Calculated properties

When Al2GaPd2Ba (Cmcm) is calculated with r2SCAN, the plasma frequency ωp is 3.37 eV, the rms band velocity at the Fermi level is 4.43 ×10⁵ m/s, the figure of merit ρ0λ is 21.1 ×10⁻¹⁶ Ω m², the min. plasma freq. is 3.10 eV, the largest principal value of ωp is 3.59 eV and the ρ0λ along the best axis is 15.7 ×10⁻¹⁶ Ω m². When InIrHo (P-62m) is calculated with r2SCAN, the plasma frequency ωp is 3.25 eV, the rms band velocity at the Fermi level is 3.91 ×10⁵ m/s, the figure of merit ρ0λ is 19.7 ×10⁻¹⁶ Ω m², the min. plasma freq. is 2.64 eV, the largest principal value of ωp is 4.22 eV and the ρ0λ along the best axis is 11.6 ×10⁻¹⁶ Ω m². We ran r2SCAN on Al4Pd3Mn (P4/mmm) and found that its plasma frequency ωp is 5.35 eV, its rms band velocity at the Fermi level is 6.81 ×10⁵ m/s, its figure of merit ρ0λ is 12.5 ×10⁻¹⁶ Ω m², its min. plasma freq. is 4.25 eV, its largest principal value of ωp is 5.82 eV and its ρ0λ along the best axis is 10.6 ×10⁻¹⁶ Ω m². When ZrPSe (Immm) is calculated with r2SCAN, the plasma frequency ωp is 1.37 eV, the rms band velocity at the Fermi level is 3.50 ×10⁵ m/s, the figure of merit ρ0λ is 106 ×10⁻¹⁶ Ω m², the min. plasma freq. is 0.64 eV, the largest principal value of ωp is 2.07 eV and the ρ0λ along the best axis is 51.4 ×10⁻¹⁶ Ω m².